Simulation summary

K4AgPu3O12 [C2/m, No. 12]
functional: r²SCAN+U
ΔHf: -2.30 eV per atom

SrMgP2O7 [P21/c, No. 14], T/K = 600
functional: r2SCAN
a-axis lattice thermal conductivity of a single 100 nm grain: 1.4 W/(m K)
b-axis lattice thermal conductivity of a single 100 nm grain: 1.5 W/(m K)
c-axis κph within one 100 nm crystallite: 1.3 W/(m K)

InSI [Pnma, No. 62]
functional: HSE06
theoretical min. direct gap: 2.20 eV

In3Se4 [R-3m]
functional: r²SCAN+rVV10
second-highest principal plasma energy divided by the highest: 1
flat-surface absorptance averaged over the solar spectrum: 62 %
luminous transmittance in daylight (200 nm film): 4 %
localized surface plasmon resonance quality factor −ε1/ε2 at 555 nm: 0.00
reflectance at 555 nm: 29 %
reflectance contrast between polarisations at 555 nm: 4 points

Cd3ZnSeTe3 [R3m, No. 160], (10-10)-plane biaxial strain: -2.25%
functional: PBEsol
E_strained − E_unstrained: 7.046 meV per atom
average in-plane normal stress (+ tensile, − compressive): -1.627 GPa

La4BiAsSe2 [P2/m, No. 10]
functional: r²SCAN+rVV10
bandwidth of hyperbolic dispersion: 0.00 eV
mean imaginary part of the interband dielectric function from 800 to 2500 nm: 3.9

CaNiP2O7 [P-1], (100) surface, ending in O over O and O, from the bulk band edges
functional: r²SCAN+U
surface IP: 7.35 eV

VMo [P4/nmm, No. 129]
functional: revTPSS
theoretical energy band gap: 0.00 eV

Mg2ZrTiO6 [R3, No. 146]
functional: r2SCAN
CBM effective mass: 4.72 m_e

KBa5BiZn3Ge5O19(O2) [P21]
functional: r2SCAN
magnetic moment: 0.00 μB/atom

Hf6RhIr5 [C2/m]
functional: r2SCAN
g(EF): 0.36 per eV per atom

FeCuN [P4/nmm], at 8 GPa
functional: HSE06
atomic volume: 10.3 Å³/atom